Simulation summary

triclinic Mo<sub>6</sub>ZrO<sub>20</sub> (P-1) was studied in rev-vdW-DF2, where its unit-cell volume equals 797.6 Å³ and its number of atoms in the cell equals 54.
tetragonal BiPb<sub>2</sub>AsO<sub>6</sub> (P4/mmm) was studied in PBE, where its conventional cell volume (10 atoms) equals 153.4 Å³ and its volume per atom equals 15.34 Å³.
Within PET-OMAD-S (machine-learned potential), CsCl-type RbI (Pm-3m) is found to have a unit cell volume of 82.48 Å³ and a number of formula units Z of 1.
triclinic GaNi<sub>4</sub>V (P-1) was studied in HSE06, where its volume of the conventional unit cell equals 67.36 Å³ and its number of atoms in the cell equals 6.
Within r2SCAN, cubic YSr<sub>3</sub>O (Pm-3m) is found to have a unit cell volume of 161.0 Å³ and a number of atoms in the cell of 5.
Within r²SCAN+D4, trigonal PtTeS (P31c) is found to have a conventional cell volume (Z = 14) of 1022 Å³.
Within r2SCAN, Mg2Cd5Te7 (Imm2) is found to have a cell volume (28 atoms) of 975.0 Å³.
hexagonal AgLaAs (P-6m2) was studied in vdW-DF-C09, where its unit-cell volume (3 atoms) equals 70.83 Å³.
rhombohedral AlCuAg (R3m) was studied in SevenNet-l3i5 (machine-learned potential), where its unit cell volume (hexagonal axes, Z = 3) equals 136.3 Å³.
Within r2SCAN, orthorhombic Pt<sub>3</sub>Pd<sub>3</sub>W<sub>2</sub> (C222) is found to have a volume of the unit cell (Z = 2) of 240.5 Å³.
Within r2SCAN, Mg3Rh5B2 (P4/mbm) is found to have a cell volume V (Z = 2) of 260.0 Å³.
tetragonal Ga<sub>5</sub>PSb<sub>4</sub> (P4/mmm) was studied in PET-OMat-S (machine-learned potential), where its unit cell volume equals 223.2 Å³, its number of formula units Z equals 1 and its volume per atom equals 22.32 Å³.
Within rVV10, monoclinic HfCl<sub>2</sub>IBr (Pc) is found to have a unit-cell volume of 323.4 Å³, a number of formula units Z of 2 and a volume per atom of 32.34 Å³.
hexagonal CdZr<sub>4</sub>GeC<sub>2</sub> (P-6m2) was studied in PET-MAD-S 1.6 (machine-learned potential), where its volume of the conventional unit cell (Z = 1) equals 139.7 Å³ and its volume per atom equals 17.46 Å³.
Within LDA, hexagonal Y<sub>4</sub>P<sub>2</sub>S<sub>3</sub> (P-6m2) is found to have a volume of the conventional unit cell of 209.8 Å³ and a number of atoms in the cell of 9.
Within r2SCAN, rhombohedral SnMgO<sub>3</sub> (R32) is found to have a volume of the unit cell (hexagonal axes) of 337.5 Å³ and a number of formula units Z of 6.
orthorhombic Hf<sub>3</sub>PbSe<sub>8</sub> (Cmmm) was studied in PBEsol, where its unit cell volume equals 642.1 Å³ and its number of atoms in the cell equals 24.
Within PBEsol+D3(BJ), anti-Ruddlesden–Popper Bi<sub>2</sub>Ca<sub>4</sub>O is found to have a cell volume V of 345.9 Å³ and a number of formula units Z of 2.
monoclinic Cu<sub>2</sub>BrCl<sub>3</sub> (C2/m) was studied in r²SCAN+rVV10, where its unit cell volume equals 529.9 Å³ and its number of formula units Z equals 4.
Within PBEsol, orthorhombic VBa<sub>2</sub>O<sub>4</sub> (Fmmm) is found to have a unit cell volume (28 atoms) of 403.6 Å³ and a volume per atom of 14.42 Å³.
rhombohedral W<sub>5</sub>Mo<sub>2</sub> (R-3m) was studied in OFR2, where its cell volume V (hexagonal axes) equals 329.4 Å³ and its number of formula units Z equals 3.
Within PBEsol, rhombohedral Al<sub>3</sub>Ga<sub>2</sub>InP<sub>6</sub> (R3) is found to have a volume of the conventional unit cell (hexagonal axes, 36 atoms) of 758.4 Å³.
Within r2SCAN, tetragonal InSc<sub>2</sub>N<sub>3</sub> (I4/mmm) is found to have a unit-cell volume (12 atoms) of 142.8 Å³.
Within HSE06, orthorhombic Fe<sub>2</sub>O<sub>3</sub> (Cmc2<sub>1</sub>) is found to have a unit cell volume (20 atoms) of 317.4 Å³ and a volume per atom of 15.87 Å³.
GeSb2Te4 (R3m) was studied in r²SCAN+rVV10, where its unit cell volume (hexagonal axes, 21 atoms) equals 656.4 Å³.
orthorhombic Hg<sub>3</sub>BeS<sub>3</sub>Te (Pmm2) was studied in MACE-MPA-0 (machine-learned potential), where its conventional cell volume (8 atoms) equals 175.9 Å³ and its volume per atom equals 21.98 Å³.
Within PBE, orthorhombic Os<sub>3</sub>WTa<sub>2</sub>Si<sub>3</sub> (Ima2) is found to have a cell volume V (36 atoms) of 530.6 Å³.
Within r²SCAN+rVV10, triclinic GeNbCl<sub>5</sub>F<sub>3</sub> (P-1) is found to have a unit-cell volume (20 atoms) of 466.6 Å³.
Within PET-MAD-S 1.6 (machine-learned potential), trigonal Zn<sub>3</sub>Cd<sub>3</sub>S<sub>4</sub>Se<sub>2</sub> (P3m1) is found to have a unit cell volume of 281.9 Å³ and a number of formula units Z of 1.
Ti (Fm-3m) was studied in LDA, where its unit cell volume equals 64.24 Å³, its number of atoms in the cell equals 4 and its volume per atom equals 16.06 Å³.
monoclinic Ir<sub>8</sub>Fe<sub>3</sub> (C2/m) was studied in r2SCAN, where its unit cell volume (Z = 2) equals 301.6 Å³.
Within PET-OMat-S (machine-learned potential), orthorhombic Ni<sub>2</sub>HfSc (Cmmm) is found to have a cell volume V (8 atoms) of 127.2 Å³ and a volume per atom of 15.90 Å³.